NaPuBr6 in R-3 | r2SCAN+rVV10 shifted to the HSE06 gap | calculated absorption onset relative to the band gap 0.17 eV | direct-transition absorption onset at α = 10 × 10⁴ cm⁻¹ 1.76 eV | α at 589 nm (direct transitions only) 16 per μm | η_max of an ideal 0.5 μm thick solar cell (direct transitions only) 27.3 %
C18H14O in P-1 | r2SCAN+rVV10 shifted to the HSE06 gap | calculated absorption onset relative to the band gap 0.05 eV | direct-transition absorption onset at α = 10 × 10⁴ cm⁻¹ 2.67 eV | α at 589 nm (direct transitions only) 0.00 per μm | η_max of an ideal 0.5 μm thick solar cell (direct transitions only) 9.2 %
Ba3In2O6 in I4/mmm | r2SCAN shifted to the HSE06 gap | calculated absorption onset relative to the band gap 0.75 eV | direct-transition absorption onset at α = 10 × 10⁴ cm⁻¹ 4.51 eV | α at 589 nm (direct transitions only) 0.00 per μm | η_max of an ideal 0.5 μm thick solar cell (direct transitions only) 4.5 %
Ba3Ta2Se8 in P2 | r2SCAN+rVV10 shifted to the HSE06 gap | calculated absorption onset relative to the band gap 0.44 eV | direct-transition absorption onset at α = 10 × 10⁴ cm⁻¹ 1.92 eV | α at 589 nm (direct transitions only) 24 per μm | η_max of an ideal 0.5 μm thick solar cell (direct transitions only) 20.7 %
Tl4Sc3NpSe8 in R-3m | r2SCAN+rVV10 shifted to the HSE06 gap | calculated absorption onset relative to the band gap 0.04 eV | direct-transition absorption onset at α = 10 × 10⁴ cm⁻¹ 1.80 eV | α at 589 nm (direct transitions only) 7.3 per μm | η_max of an ideal 0.5 μm thick solar cell (direct transitions only) 31.2 %
LaBiCu2O2Se2 in P4mm | r2SCAN shifted to the HSE06 gap | calculated absorption onset relative to the band gap 0.05 eV | direct-transition absorption onset at α = 10 × 10⁴ cm⁻¹ 2.46 eV | α at 589 nm (direct transitions only) 4.7 per μm | η_max of an ideal 0.5 μm thick solar cell (direct transitions only) 29.4 %
USbSe4 in C2/m | r2SCAN+rVV10 shifted to the HSE06 gap | calculated absorption onset relative to the band gap 0.17 eV | direct-transition absorption onset at α = 10 × 10⁴ cm⁻¹ 2.11 eV | α at 589 nm (direct transitions only) 9.8 per μm | η_max of an ideal 0.5 μm thick solar cell (direct transitions only) 27.6 %
Fe2VS4 in Cm | r2SCAN shifted to the HSE06 gap | calculated absorption onset relative to the band gap 0.01 eV | direct-transition absorption onset at α = 10 × 10⁴ cm⁻¹ 1.25 eV | α at 589 nm (direct transitions only) 49 per μm | η_max of an ideal 0.5 μm thick solar cell (direct transitions only) 31.1 %
Li2ThAs2 in P-3m1 | r2SCAN shifted to the HSE06 gap | calculated absorption onset relative to the band gap 0.36 eV | direct-transition absorption onset at α = 10 × 10⁴ cm⁻¹ 1.99 eV | α at 589 nm (direct transitions only) 18 per μm | η_max of an ideal 0.5 μm thick solar cell (direct transitions only) 19.7 %
BaCaBiBr in R-3m | r2SCAN shifted to the HSE06 gap + spin-orbit coupling | calculated absorption onset relative to the band gap 0.18 eV | direct-transition absorption onset at α = 10 × 10⁴ cm⁻¹ 2.43 eV | α at 589 nm (direct transitions only) 0.00 per μm | η_max of an ideal 0.5 μm thick solar cell (direct transitions only) 16.9 %
RbMnZnH6 in P-6m2 | r2SCAN shifted to the HSE06 gap | calculated absorption onset relative to the band gap 0.00 eV | direct-transition absorption onset at α = 10 × 10⁴ cm⁻¹ 2.13 eV | α at 589 nm (direct transitions only) 0.00 per μm | η_max of an ideal 0.5 μm thick solar cell (direct transitions only) 20.2 %
SrLaTi2O6 in Pc | r2SCAN+U shifted to the HSE06 gap | calculated absorption onset relative to the band gap 0.43 eV | direct-transition absorption onset at α = 10 × 10⁴ cm⁻¹ 1.39 eV | η_max of an ideal 0.5 μm thick solar cell (direct transitions only) 17.3 %
Cs3Ag2O4 in Cmcm | r2SCAN shifted to the HSE06 gap | calculated absorption onset relative to the band gap 0.04 eV | direct-transition absorption onset at α = 10 × 10⁴ cm⁻¹ 2.10 eV | η_max of an ideal 0.5 μm thick solar cell (direct transitions only) 15.5 %
Bi24O33(AsO4)2 in P222 | r2SCAN shifted to the HSE06 gap + spin-orbit coupling | calculated absorption onset relative to the band gap 0.34 eV | direct-transition absorption onset at α = 10 × 10⁴ cm⁻¹ 3.75 eV | α at 589 nm (direct transitions only) 0.00 per μm | η_max of an ideal 0.5 μm thick solar cell (direct transitions only) 7.1 %
CrRhSbO6 in P42nm | r2SCAN+U shifted to the HSE06 gap | calculated absorption onset relative to the band gap 0.05 eV | direct-transition absorption onset at α = 10 × 10⁴ cm⁻¹ 1.39 eV | α at 589 nm (direct transitions only) 14 per μm | η_max of an ideal 0.5 μm thick solar cell (direct transitions only) 31.9 %
Ba2MnPdO6 in R-3m | r2SCAN+U shifted to the HSE06 gap | calculated absorption onset relative to the band gap 0.05 eV | direct-transition absorption onset at α = 10 × 10⁴ cm⁻¹ 1.94 eV | α at 589 nm (direct transitions only) 20 per μm | η_max of an ideal 0.5 μm thick solar cell (direct transitions only) 27.3 %
FrK2PtO2 in Pnnm | r2SCAN shifted to the HSE06 gap | calculated absorption onset relative to the band gap 0.04 eV | direct-transition absorption onset at α = 10 × 10⁴ cm⁻¹ 3.92 eV | α at 589 nm (direct transitions only) 0.00 per μm | η_max of an ideal 0.5 μm thick solar cell (direct transitions only) 10.0 %
Cs3Hg2MnCl9 in R-3m | r2SCAN+U+rVV10 shifted to the HSE06 gap | calculated absorption onset relative to the band gap 0.38 eV | direct-transition absorption onset at α = 10 × 10⁴ cm⁻¹ 3.96 eV | α at 589 nm (direct transitions only) 0.00 per μm | η_max of an ideal 0.5 μm thick solar cell (direct transitions only) 8.9 %
MgInCl3 in Pnma | r2SCAN+rVV10 shifted to the HSE06 gap | calculated absorption onset relative to the band gap 0.00 eV | direct-transition absorption onset at α = 10 × 10⁴ cm⁻¹ 4.17 eV | α at 589 nm (direct transitions only) 0.00 per μm | η_max of an ideal 0.5 μm thick solar cell (direct transitions only) 9.0 %
GaSnI2Cl in Cmcm | r2SCAN+rVV10 shifted to the HSE06 gap | calculated absorption onset relative to the band gap 0.26 eV | direct-transition absorption onset at α = 10 × 10⁴ cm⁻¹ 3.01 eV | α at 589 nm (direct transitions only) 0.00 per μm | η_max of an ideal 0.5 μm thick solar cell (direct transitions only) 9.1 %
RbCuUSe3 in Cmcm | r2SCAN+rVV10 shifted to the HSE06 gap | calculated absorption onset relative to the band gap 0.25 eV | direct-transition absorption onset at α = 10 × 10⁴ cm⁻¹ 2.44 eV | α at 589 nm (direct transitions only) 0.00 per μm | η_max of an ideal 0.5 μm thick solar cell (direct transitions only) 14.1 %
BaInSb in P3m1 | r2SCAN+rVV10 shifted to the HSE06 gap | calculated absorption onset relative to the band gap 0.21 eV | direct-transition absorption onset at α = 10 × 10⁴ cm⁻¹ 0.88 eV | α at 589 nm (direct transitions only) 35 per μm | η_max of an ideal 0.5 μm thick solar cell (direct transitions only) 17.1 %
Rb3CeY2O6 in C2/m | r2SCAN+U shifted to the HSE06 gap | calculated absorption onset relative to the band gap 0.42 eV | direct-transition absorption onset at α = 10 × 10⁴ cm⁻¹ 6.03 eV | α at 589 nm (direct transitions only) 0.00 per μm | η_max of an ideal 0.5 μm thick solar cell (direct transitions only) 7.5 %
NaLuPo2 in R-3m | r2SCAN+rVV10 shifted to the HSE06 gap | calculated absorption onset relative to the band gap 0.59 eV | direct-transition absorption onset at α = 10 × 10⁴ cm⁻¹ 2.44 eV | α at 589 nm (direct transitions only) 0.00 per μm | η_max of an ideal 0.5 μm thick solar cell (direct transitions only) 12.6 %
NaBeSb in P63/mmc | r2SCAN shifted to the HSE06 gap | calculated absorption onset relative to the band gap 0.65 eV | direct-transition absorption onset at α = 10 × 10⁴ cm⁻¹ 2.16 eV | α at 589 nm (direct transitions only) 0.00 per μm | η_max of an ideal 0.5 μm thick solar cell (direct transitions only) 12.8 %
NaLiVBr6 in C2 | r2SCAN+U+rVV10 shifted to the HSE06 gap | calculated absorption onset relative to the band gap 0.16 eV | direct-transition absorption onset at α = 10 × 10⁴ cm⁻¹ 1.84 eV | α at 589 nm (direct transitions only) 18 per μm | η_max of an ideal 0.5 μm thick solar cell (direct transitions only) 27.5 %
GdCrO4 in I4122 | r2SCAN+U shifted to the HSE06 gap | calculated absorption onset relative to the band gap 0.31 eV | direct-transition absorption onset at α = 10 × 10⁴ cm⁻¹ 2.33 eV | α at 589 nm (direct transitions only) 0.00 per μm | η_max of an ideal 0.5 μm thick solar cell (direct transitions only) 9.2 %
BiAuS2 in R-3m | r2SCAN+rVV10 shifted to the HSE06 gap | calculated absorption onset relative to the band gap 0.98 eV | direct-transition absorption onset at α = 10 × 10⁴ cm⁻¹ 2.89 eV | α at 589 nm (direct transitions only) 0.00 per μm | η_max of an ideal 0.5 μm thick solar cell (direct transitions only) 7.2 %
Sr2BiBr in R-3m | r2SCAN+rVV10 shifted to the HSE06 gap | calculated absorption onset relative to the band gap 0.06 eV | direct-transition absorption onset at α = 10 × 10⁴ cm⁻¹ 2.02 eV | α at 589 nm (direct transitions only) 14 per μm | η_max of an ideal 0.5 μm thick solar cell (direct transitions only) 29.6 %
LaBiSe3 in P21/m | r2SCAN shifted to the HSE06 gap + spin-orbit coupling | calculated absorption onset relative to the band gap 0.02 eV | direct-transition absorption onset at α = 10 × 10⁴ cm⁻¹ 1.74 eV | α at 589 nm (direct transitions only) 21 per μm | η_max of an ideal 0.5 μm thick solar cell (direct transitions only) 25.9 %
Ba3BiN in P63/mmc | r2SCAN shifted to the HSE06 gap + spin-orbit coupling | calculated absorption onset relative to the band gap 0.07 eV | direct-transition absorption onset at α = 10 × 10⁴ cm⁻¹ 1.72 eV | α at 589 nm (direct transitions only) 19 per μm | η_max of an ideal 0.5 μm thick solar cell (direct transitions only) 30.5 %
PbPa2O7 in R-3m | r2SCAN shifted to the HSE06 gap | calculated absorption onset relative to the band gap 0.59 eV | direct-transition absorption onset at α = 10 × 10⁴ cm⁻¹ 2.48 eV | α at 589 nm (direct transitions only) 0.00 per μm | η_max of an ideal 0.5 μm thick solar cell (direct transitions only) 9.4 %